rhombohedral CaBiO₃ [R3], (10-17) surface plane, top layer CaO, then O, from the bulk band edges by HSE → valence band maximum below the vacuum level 6.11 eV
MgZnS2 [Pmc21], (010) surface, 20.3 Å film by r²SCAN+D3(BJ) → valence band maximum below the vacuum level 6.31 eV